Simulation summary

## rhombohedral CaAg2Au4Al (R-3m, No. 166)
DFT-r2SCAN results
d_NN(Au–Al): 2.54 angstrom
d_NN(Ag–Au): 2.76 angstrom
d_NN(Ca–Au): 3.01 angstrom

## rhombohedral Pr2Fe17N3 (R-3m, No. 166)
DFT-r2SCAN results
d_NN(Fe–N): 1.92 angstrom
closest Fe–Fe contact distance: 2.38 angstrom
d_NN(Pr–N): 2.55 angstrom

## orthorhombic EuEr2S4 (Pnma, No. 62)
DFT-r2SCAN results
d_NN(Er–S): 2.65 angstrom
d_NN(Eu–S): 3.03 angstrom

## trigonal NaCaFeF6 (P321, No. 150)
r²SCAN+U results
d_NN(Fe–F): 1.94 angstrom
d_NN(Na–F): 2.20 angstrom
d_NN(Ca–F): 2.25 angstrom

## monoclinic Sr2In2Ga (C2/m, No. 12)
DFT-r2SCAN results
d_NN(In–Ga): 2.83 angstrom
d_NN(Sr–In): 3.39 angstrom

## orthorhombic PtAu6In (Amm2, No. 38)
DFT-r2SCAN results
d_NN(Pt–In): 2.84 angstrom
d_NN(Au–In): 2.85 angstrom
closest Au–Au contact distance: 2.87 angstrom
d_NN(Pt–Au): 2.87 angstrom

## tetragonal Ti2Fe5GaB2 (P4/mbm, No. 127)
DFT-r2SCAN results
d_NN(Fe–B): 2.08 angstrom
d_NN(Ti–B): 2.43 angstrom
d_NN(Fe–Ga): 2.46 angstrom

## monoclinic Ru2Rh3Pt2 (C2/m, No. 12)
DFT-r2SCAN results
d_NN(Rh–Pt): 2.67 angstrom
closest Rh–Rh contact distance: 2.67 angstrom
closest Ru–Ru contact distance: 2.68 angstrom